First-principles data

optB86b-vdW run on Bi2I4O13 (space group P212121) finished: calculated band gap = 2.8 eV
DFT-HSE06 run on NH4CH2O2N (space group Ibam) finished: calculated band gap = 6.9 eV